DFT results

At the r2SCAN level, Cs3NbH8 (cesium niobium hydride) (space group Cm) shows a distance to the next valence band of 0.01 eV. At the r2SCAN level, the V-Ru-Ir compound V3RuIr6 (space group P21/m) shows a formation energy of -0.5 eV per atom. According to r2SCAN, La6Gd2O11 (space group Pm) has a bulk modulus of 108 GPa. At the PBEsol level, ThLiNSe (space group R-3m) (+2.25% shear strain between [11-20] and [1-100]) shows a lowest optical phonon at the zone centre (negative if imaginary) of 82.18 cm⁻¹. According to mBEEF, Cu2PS4 (space group I-42m) has a density of states within about 0.2 eV of the Fermi level of 0.970 states/eV per atom. According to HSE06 + SOC, positive charge carriers (holes) in K2P2S6 (space group Immm) has a Seebeck coefficient at 600 K (doping 1e+18 per cm³) of 683 μV/K, a Seebeck coefficient at 600 K (doping 1e+19 per cm³) of 485 μV/K, a Seebeck coefficient at 600 K (doping 1e+20 per cm³) of 287 μV/K and a Seebeck coefficient at 600 K (doping 1e+21 per cm³) of 100 μV/K. According to r2SCAN, gamma-Ag3SI has an electron effective mass of 0.20 electron masses. According to r2SCAN, the Sc-Pd-Ga compound Sc3PdGa5 (space group P-62m) has a resistivity times mean free path along worst axis of 41.3 ×10⁻¹⁶ Ω m². According to r2SCAN, Ga2MnPoO8 (space group Cmmm) has a distance to the next valence band of its spin of 0.26 eV. According to r2SCAN, the Sc-Mn-Ru compound ScMnRu2 (space group P4/mmm) has an absorption of a small sphere in water (400 to 700 nm) of 14 μm²/μm³ and an absorption of a small sphere in water (700 to 1350 nm) of 5.2 μm²/μm³. According to r²SCAN with HSE06 band edges, Si replacing B (Si_B) in BaSbO4B (space group Pnma) (in the growth that favours it most) has a formation energy with Fermi level in mid gap of 1.84 eV. According to PBEsol, ZrNbPt12Sb2 (space group I4/mmm) has a formation energy of -0.5 eV per atom. At the rVV10 level, PdGeS4 (space group P2/m) shows a volume of 20 Å³ per atom. According to r2SCAN, GaAgGeO4 (space group I-4) (at 600 K) has a frequency below which heat is carried in 100 nm grains (50%) of 49 cm-1 and a frequency below which heat is carried in 100 nm grains (90%) of 191 cm-1. At the r²SCAN+U level, NaSr2CeF8 (sodium strontium cerium fluoride) (space group I-4m2) shows an energy above hull of 17 meV/atom and a density of 4.36 g/cm³. According to r²SCAN+U, Sr3CoO5 (strontium cobalt oxide) (space group I4/mcm) (remark: has imaginary modes; without LO-TO splitting) has a highest zone-center phonon of 730 cm⁻¹.